Computed values

## alpha-neptunium
PBEsol + spin-orbit coupling results
superconducting pairing gap: 0.019 meV
London penetration depth λL: 110 nm
superconducting coherence length: 910 nm
Sommerfeld constant γ including the electron-phonon factor (1 + λ): 7.4 mJ/(K² mol of formula units)
spin-summed Fermi-level DOS: 2.30 per eV per atom
ωp: 2.0 eV
experiment: Sommerfeld coefficient 12.4 mJ/(mol K²)